| formula | space group | method | volume of the conventional unit cell (32 atoms) [Å³] |
|---|---|---|---|
| orthorhombic Tl₂CuVSe₄ | C222₁ | r2SCAN+rVV10 | 822.7 |